formula	space group	method	unit-cell volume [Å³]	number of atoms in the cell
Nb2O5 (niobium pentoxide)	I4/mmm	r²SCAN	263.7	14